formula	symmetry	theory	result
monoclinic Hg2GeSe4	Pc	r²SCAN+rVV10	unit cell volume (14 atoms) 370.7 Å³
triclinic Fe21Al8O40	P1	r²SCAN+U	volume of the conventional unit cell (69 atoms) 725.9 Å³; volume per atom 10.52 Å³
monoclinic PtSSe	C2/m	PBE+D3(BJ)	unit-cell volume (Z = 4) 225.7 Å³
Sn3O5Te	P2/m	r²SCAN+rVV10	cell volume (72 atoms) 1128 Å³
cubic ordered Mo0.875W0.125	Im-3m	MACE-MPA-0 (machine-learned potential)	volume of the conventional unit cell (16 atoms) 251.3 Å³; volume per atom 15.71 Å³
TaNb2SiGe	Pmc21	DFT (PBEsol)	unit cell volume 318.6 Å³; number of atoms in the cell 20
triclinic Li4BaB2N4	P-1	r2SCAN meta-GGA	volume of the conventional unit cell (22 atoms) 252.1 Å³
tetragonal Fr2NaLiTe2	P-4m2	r2SCAN meta-GGA	unit cell volume 237.2 Å³; number of formula units Z 1; volume per atom 39.54 Å³
rhombohedral ordered Hf1.5Zr0.5IrGa3	R3m	PET-OMat-S (machine-learned potential)	unit-cell volume (hexagonal axes) 607.7 Å³; number of atoms in the cell 36
tetragonal TiTa2Mo	P4/mmm	N12	unit-cell volume (4 atoms) 66.97 Å³
LiGaO2	P41212	DFT (PBEsol)	cell volume 179.4 Å³; number of formula units Z 4
monoclinic RuCoNi2	Cc	DFT (PBE)	unit cell volume 187.5 Å³; number of atoms in the cell 16
V2AlC MAX phase	-	DFT (PBE)	unit cell volume (8 atoms) 96.22 Å³; volume per atom 12.03 Å³
C14 Be2Re	-	DFT (PBEsol)	volume of the conventional unit cell (Z = 4) 116.0 Å³; volume per atom 9.663 Å³
orthorhombic Sc2Ag3Sn3	Pmmm	r2SCAN meta-GGA	volume of the conventional unit cell 165.4 Å³; number of formula units Z 1; volume per atom 20.68 Å³
Na2CaCd3	P63/mmc	DFT (PBE)	volume of the unit cell 348.6 Å³; number of formula units Z 2; volume per atom 29.05 Å³